Simulation summary

With DD-RSH-CAM, we obtain for LaAlF₆ (space group Fm-3m, No. 225) a theoretical smallest direct gap of 14.11 eV.
Calculations on a (101)-oriented surface of TiW₄ (space group I4/m, No. 87) (thickness t = 8.6 Å) with HSE06 yield a density of states within about 0.2 eV of the Fermi level of 0.555 states/eV per atom.